First-principles data

F-43m BP(110) on F-43m CdTe(110) | r2SCAN+rVV10 | work of separation 0.76 J/m² | shortest distance across 2.39 Å | interface dipole 0.93 eV
film of tetragonal Si3Ge(112) [diamond structure (110)] on tetragonal CuAlS2(110) | r2SCAN+rVV10 | work of separation 1.89 J/m² | shortest distance across 2.24 Å
Ce(111) bonded to TiB(101) | r2SCAN+rVV10 | work of separation 3.57 J/m² | work of adhesion (at most twice the metal's surface energy) 2.87 J/m² | contact angle 0 degrees | spacing 1.78 Å
film of monoclinic HfO2(111) on hexagonal LaSeF(10-10) | r2SCAN+rVV10 | work of separation 1.00 J/m² | shortest distance across 2.02 Å | interface dipole 0.234 eV